First-principles data

Compound, Symmetry, Theory, Volume [Å³/atom]
ScCuB4, Pbam, DFT-r2SCAN, 9.1